First-principles data

r²SCAN+U shifted to the HSE06 gap predicts that CrNaO$_6$Si$_2$ pyroxene has an onset of direct absorption at 1 per μm of 5.00 eV, a calculated onset above band gap of 0.16 eV, an onset of direct absorption at 10 per μm of 6.70 eV, a direct absorption at 589 nm of 0.00 per μm and an efficiency of an ideal solar cell 0.5 μm thick by direct absorption of 0.0 %.
r²SCAN+rVV10 shifted to the HSE06 gap predicts that Cl$_4$Na$_2$Sr in Cmcm, No. 63 has an onset of direct absorption at 1 per μm of 6.52 eV, a calculated onset above band gap of 0.04 eV, an onset of direct absorption at 10 per μm of 7.36 eV, a direct absorption at 589 nm of 0.00 per μm and an efficiency of an ideal solar cell 0.5 μm thick by direct absorption of 0.0 %.
r²SCAN+rVV10 shifted to the HSE06 gap gives C$_{12}$H$_{20}$O$_4$ in P2$_1$, No. 4 an onset of direct absorption at 1 per μm of 7.04 eV, a calculated onset above band gap of 0.46 eV, an onset of direct absorption at 10 per μm of 8.22 eV, a direct absorption at 589 nm of 0.00 per μm and an efficiency of an ideal solar cell 0.5 μm thick by direct absorption of 0.0 %.
r²SCAN shifted to the HSE06 gap predicts that La$_4$O$_{24}$Te$_3$Ti$_5$ in P1, No. 1 has an onset of direct absorption at 1 per μm of 3.33 eV, a calculated onset above band gap of 0.07 eV, an onset of direct absorption at 10 per μm of 4.34 eV, a direct absorption at 589 nm of 0.00 per μm and an efficiency of an ideal solar cell 0.5 μm thick by direct absorption of 1.8 %.
r²SCAN+rVV10 shifted to the HSE06 gap predicts that As$_2$K$_3$S$_8$Sm in C2/c, No. 15 (remark: 4f levels left out) has an onset of direct absorption at 1 per μm of 3.19 eV, a calculated onset above band gap of 0.43 eV, an onset of direct absorption at 10 per μm of 3.58 eV, a direct absorption at 589 nm of 0.00 per μm and an efficiency of an ideal solar cell 0.5 μm thick by direct absorption of 2.8 %.
r²SCAN+rVV10 shifted to the HSE06 gap predicts that AuI$_2$Li in R$\bar{3}$m, No. 166 has an onset of direct absorption at 1 per μm of 3.81 eV, a calculated onset above band gap of 0.62 eV, an onset of direct absorption at 10 per μm of 4.64 eV, a direct absorption at 589 nm of 0.00 per μm and an efficiency of an ideal solar cell 0.5 μm thick by direct absorption of 0.5 %.
r²SCAN+rVV10 shifted to the HSE06 gap gives C$_{17}$H$_{12}$Cl$_2$FeO in P$\bar{1}$, No. 2 an onset of direct absorption at 1 per μm of 3.31 eV, a calculated onset above band gap of 0.02 eV, an onset of direct absorption at 10 per μm of 3.41 eV, a direct absorption at 589 nm of 0.00 per μm and an efficiency of an ideal solar cell 0.5 μm thick by direct absorption of 1.6 %.
r²SCAN+rVV10 shifted to the HSE06 gap predicts that P$_2$Rb$_4$S$_6$ in P2$_1$/c, No. 14 has an onset of direct absorption at 1 per μm of 4.29 eV, a calculated onset above band gap of 0.23 eV, an onset of direct absorption at 10 per μm of 4.60 eV, a direct absorption at 589 nm of 0.00 per μm and an efficiency of an ideal solar cell 0.5 μm thick by direct absorption of 0.0 %.
r²SCAN+rVV10 shifted to the HSE06 gap predicts that Na$_4$PbSe$_6$Si$_2$ in C2, No. 5 has an onset of direct absorption at 1 per μm of 2.97 eV, a calculated onset above band gap of 0.25 eV, an onset of direct absorption at 10 per μm of 3.38 eV, a direct absorption at 589 nm of 0.00 per μm and an efficiency of an ideal solar cell 0.5 μm thick by direct absorption of 4.9 %.
r²SCAN+rVV10 shifted to the HSE06 gap predicts that Lu(HSeO3)(SeO3)·2H2O in P212121 has an onset of direct absorption at 1 per μm of 6.26 eV, a calculated onset above band gap of 0.13 eV, an onset of direct absorption at 10 per μm of 6.31 eV, a direct absorption at 589 nm of 0.00 per μm and an efficiency of an ideal solar cell 0.5 μm thick by direct absorption of 0.0 %.
r²SCAN shifted to the HSE06 gap predicts that C$_2$O$_6$PtRb$_2$ in C2/m, No. 12 has an onset of direct absorption at 1 per μm of 4.73 eV, a calculated onset above band gap of 1.56 eV, an onset of direct absorption at 10 per μm of 6.05 eV, a direct absorption at 589 nm of 0.00 per μm and an efficiency of an ideal solar cell 0.5 μm thick by direct absorption of 0.2 %.
r²SCAN+rVV10 shifted to the HSE06 gap gives CsZnGaBr4 in P21/m an onset of direct absorption at 1 per μm of 4.02 eV, a calculated onset above band gap of 0.04 eV, an onset of direct absorption at 10 per μm of 4.48 eV, a direct absorption at 589 nm of 0.00 per μm and an efficiency of an ideal solar cell 0.5 μm thick by direct absorption of 0.0 %.